DFT results

DFT-r2SCAN gives Al4Ba3O9 (No. 2) an electron mass (at 13° from the normal to the ac plane) of 0.43 m_e, an electron mass (at 24° from the normal to the ab plane) of 0.46 m_e and an electron mass (at 27° from a) of 0.52 m_e. DFT-r2SCAN predicts that AgCdF6La (No. 102) has an electron mass (in the ab plane) of 0.59 m_e and an electron mass (along c) of 0.56 m_e.